Compound, Space group, Case, Functional, Remark, Result
Hf2NiAg3, P4mm, -, DFT (r2SCAN), -, nearest-neighbour bond length d(Hf–Ag) 2.68 Å; nearest-neighbour bond length d(Hf–Ni) 2.72 Å; Ag–Ag nearest-neighbor distance 2.82 Å
2H-SnS2, -, -, r2SCAN+rVV10 and r2SCAN, -, Fröhlich α (electrons) 0.886; electron-polaron binding energy E_b 33 meV; polaron mass for electrons 0.52 m_e; Fröhlich coupling constant α for holes 1.70; hole-polaron binding energy E_b 65 meV; polaron mass for holes 1.8 m_e
zinc-blende GaAs, -, C_i, r2SCAN with HSE06 band edges, -, ZPL of the conduction-band-to-defect transition (initial charge state +1) 0.99 eV; average phonon energy for electron capture in charge state +1 9 meV; classical barrier height E_b for radiationless electron capture at defect charge +1 0.01 eV
"MgO (100) (Fm-3m) contacted by W (110) (Im-3m), lattice match 2", -, -, r2SCAN+rVV10 with HSE06 band edges, this method failed a lab check: a barrier's change between two metals on one substrate, electron barrier height 3.21 eV; hole barrier height 3.49 eV
VRh5Zn2, "I4/mmm, #139", -, DFT (r2SCAN), -, width of the energy range where the principal components of Re ε differ in sign 0.00 eV; interband ε_2 averaged over 800–2500 nm 71
Li5TaO5, C2/m, interstitial O, r2SCAN with HSE06 band edges, -, ZPL of the conduction-band-to-defect transition (initial charge state -1) 2.88 eV; reorganisation energy λ for electron capture by a centre of charge -1 1.66 eV; average phonon energy for electron capture in charge state -1 63 meV; Huang–Rhys factor (lower bound) for electron capture in the -1 charge state 26.4; classical barrier height E_b for radiationless electron capture at defect charge -1 0.22 eV; PL peak position for radiative electron capture by the -1 charge state 1.22 eV
ZnV2Te4, "I41/amd, #141", -, r2SCAN+rVV10, -, spontaneous magnetization 0.26 T; spin polarisation at the Fermi level 61 %
Ca3Ni2Ga3, "Cmcm, #63", -, DFT (r2SCAN), "metallic, and in good metals electrons carry most of the heat", B/G ratio 2.32; longitudinal wave velocity 4.47 km s⁻¹; transverse sound velocity 2.34 km s⁻¹; Debye velocity 2.62 km s⁻¹; Debye temperature T_D 284 K; minimal lattice thermal conductivity (k_min) 0.68 W/m-K
AgCuCdSiS4, I-4, -, hybrid DFT (HSE06), -, optical permittivity ε_opt 5.82; n 2.41; birefringence magnitude 0.019; below-gap reflectance 0.171; electronic polarizability 24.2 Å³ per formula unit
C12H9InO6, "Pmc21, #26", -, hybrid DFT (HSE06), -, theoretical direct band gap 3.20 eV; theoretical band gap including spin-orbit coupling 3.20 eV
V2Ru2Ga, "Cmcm, #63", -, DFT (r2SCAN), -, formation energy from the elements -0.4 eV/atom
SmIrIn, "P-62m, #189", -, DFT (r2SCAN), -, ω_p 3.21 eV; square root of the mean-square Fermi velocity 3.53 ×10⁵ m/s; ρλ 18.5 ×10⁻¹⁶ Ω m²; plasma frequency along the direction where it is lowest 2.62 eV; maximum plasma frequency 4.14 eV; product of resistivity and electron mean free path along the most favourable axis 11.2 ×10⁻¹⁶ Ω m²
ordered MgSe0.5S0.5, "R-3m, #166", N_Se, hybrid DFT (HSE06), further charges may be stable, (-1/0) CTL above the VBM 0.04 eV; (-1/0) CTL below the CBM 2.85 eV
KNCO, "R3m, #160", -, hybrid DFT (HSE06), -, average volume per atom 20 Å³/atom
Mg2Zr2C, R-3m, -, DFT (r2SCAN), -, orbital-resolved DOS at E_F for Zr 4d (eV⁻¹ per Zr atom) 0.55; orbital-resolved DOS at E_F for C 2p (eV⁻¹ per C atom) 0.10
RbSnICl2, P21/m, -, r2SCAN+rVV10 shifted to the HSE06 gap, -, long-wavelength refractive index 2.11; optical permittivity ε_opt 4.46; index of refraction n for 589 nm light 2.34; zero-frequency electronic birefringence Δn(0) 0.607; birefringence at 589 nm 1.018; lowest photon energy with direct absorption coefficient α_dir ≥ 1 μm⁻¹ 2.88 eV
TaFeRh6, "P4/mmm, #123", -, hybrid DFT (HSE06), doubtful: it includes the strain energy of another functional's geometry, formation energy from the elements -0.5 eV/atom
ottemannite Sn2S3, -, "As_S, 4c site at fractional coordinates (0.02, 0.25, 0.39), growth optimized for forming this defect", r2SCAN+rVV10 with HSE06 band edges, further charges may be stable, formation energy ΔE_f with the Fermi level at the center of the bandgap 0.68 eV
Fe2H2Br7, "P1, #1", -, r2SCAN+U+rVV10, -, electron effective mass m_n* (density of states) 11 m_e; effective conduction band density of states (300 K) 9.6e+20 cm^-3; energy separation to the next conduction band of the same spin 0.06 eV; effective mass of holes 21 m_e; m_h* (DOS) 9.8 m_e; N_v at room temperature 7.8e+20 cm^-3
tetragonal Mg2TiO4, -, "neutral V_O, 8d (0.26, 0.48, 0.98), O-rich chemical potentials", DFT (r2SCAN), -, unrelaxed formation energy E_f 6.64 eV; total magnetic moment change ΔM 0.0 μB
SrLaSi4N7, "P63mc, #186", -, DFT (r2SCAN), -, effective mass of conduction electrons within the a–b plane 0.44 m_e; m_e*[001] 0.50 m_e
rhombohedral KNbO3, -, -, DFT (r2SCAN), signs depend on the cell's orientation, piezoelectric tensor component e15 -5.29 C m⁻²; piezoelectric tensor component e22 3.20 C m⁻²; piezoelectric tensor component e31 -2.39 C m⁻²; piezoelectric tensor component e33 -3.17 C m⁻²
AgCuTiTe3, C2/m, -, HSE06 + spin-orbit coupling, -, "electrical conductivity divided by relaxation time (undoped, third-best conducting axis, 300 K) 0.00033 ×10¹⁸ per Ω m s; electrical conductivity divided by relaxation time (undoped, third-best conducting axis, 600 K) 0.068 ×10¹⁸ per Ω m s; electrical conductivity divided by relaxation time (undoped, third-best conducting axis, 900 K) 0.47 ×10¹⁸ per Ω m s"
C16H26Cl4N2O8Pt, "P-1, #2", -, r2SCAN+rVV10, -, elastic constant C45 -3.3 GPa; elastic constant C46 3.0 GPa; elastic constant C56 -1.4 GPa